Cu<sub>2</sub>ZnSiO<sub>4</sub> in C222, orthorhombic (element: Cu) was studied in r²SCAN, harmonic, where its zero-point energy by r2SCAN equals 73.3 meV per atom, its vibrational entropy at 298 K by r2SCAN equals 173.6 J/(mol K), its mean frequency of Cu's vibrations by r2SCAN equals 162 cm⁻¹ and its mean force constant of Cu by r2SCAN equals 176 N/m.